First-principles data

Task: estimate the DFT (r2SCAN) result for LiBaYO3 [Cmcm].
Answer: electron mass parallel to the a-axis 0.34 mₑ, m_e* along b 0.79 mₑ and effective mass of electrons along the crystallographic c axis 1.1 mₑ

Task: estimate the DFT (r2SCAN) result for Pb5Ge3O11 [P3].
Answer: conduction-band effective mass parallel to the ab plane 4.5 mₑ and effective mass of electrons along the crystallographic c axis 15 mₑ

Q: What does r2SCAN+rVV10 give for LaTbNBr3 [C2/m]?
A: The m_e* along b is 1.1 mₑ, the m_e* at 9° from a is 1.4 mₑ and the electron effective mass at 9° from the normal to the ab plane is 4.9 mₑ.

Q: What does r2SCAN+rVV10 give for NaAg2SnCl8 [P2/m]?
A: The m_e* along b is 2.0 mₑ and the electron mass 20° off the [101] direction is 10 mₑ.

Q: What does r2SCAN+rVV10 give for BaCaMgBr6 [P-31c]?
A: The conduction-band effective mass parallel to the ab plane is 0.40 mₑ and the effective mass of electrons along the crystallographic c axis is 0.45 mₑ.

Task: estimate the r2SCAN+U+rVV10 result for SrMnCl4 [I41/amd].
Answer: conduction-band effective mass parallel to the ab plane 1.8 mₑ and effective mass of electrons along the crystallographic c axis 1.2 mₑ

Q: What does r2SCAN+rVV10 give for C10H8O4 [P-1]?
A: The m_e* at 6° from a is 5.9 mₑ, the electron effective mass m* along a direction tilted 19° from the reciprocal axis b* is 11 mₑ and the effective mass m_n* for electrons 19° away from the c axis is 39 mₑ.

Q: What does r2SCAN+rVV10 give for Rb3MnSc3S8 [R-3m]?
A: The conduction-band effective mass parallel to the ab plane is 0.84 mₑ and the effective mass of electrons along the crystallographic c axis is 5.6 mₑ.

Task: estimate the r2SCAN+rVV10 result for MgScInBr6 [P312].
Answer: conduction-band effective mass parallel to the ab plane 5.5 mₑ and effective mass of electrons along the crystallographic c axis 3.1 mₑ

Q: What does r2SCAN+rVV10 give for C17H26N2O9 [P1]?
A: The electron effective mass m* along a direction tilted 4° from the reciprocal axis b* is 8.8 mₑ, the electron effective mass at 6° from the normal to the ab plane is 14 mₑ and the electron mass parallel to the a-axis is 38 mₑ.

Task: estimate the r2SCAN+U result for CuZnCoF6 [C2/c].
Answer: electron mass 23° off the [101] direction 2.6 mₑ and electron mass 8° off the [10−1] direction 24 mₑ

Task: estimate the r2SCAN+rVV10 result for Re2Sb4O13 [P-1].
Answer: electron mass 21° off the [10−1] direction 2.6 mₑ, electron mass 7° off the [101] direction 4.0 mₑ and electron effective mass m* along a direction tilted 3° from the reciprocal axis b* 26 mₑ

Q: What does DFT (r2SCAN) give for Bi2TiO5 [Pnma]?
A: The m_e* along b is 0.98 mₑ, the electron mass parallel to the a-axis is 1.2 mₑ and the effective mass of electrons along the crystallographic c axis is 2.7 mₑ.

Task: estimate the r2SCAN+rVV10 result for C4H7N8NaO3 [P-1].
Answer: effective electron mass along a direction 17° from [010] 1.4 mₑ and effective electron mass at 21° to the a* axis 15 mₑ

Q: What does r2SCAN+rVV10 give for NaU2O2Br6 [Immm]?
A: The effective mass of electrons along the crystallographic c axis is 26 mₑ and the m_e* along b is 30 mₑ.

Q: What does r2SCAN+U give for CaCrF5 [P21/c]?
A: The effective mass of electrons along the crystallographic c axis is 0.68 mₑ and the m_e* along b is 36 mₑ.